We ran HSE06+D3 on Ga₂TeS in P3m1 (P3m1 order with 17% unlike pairs) and found that its E_rel (reference: P-3m1 ordering, 0% unlike pairs) is 0.254 meV atom⁻¹.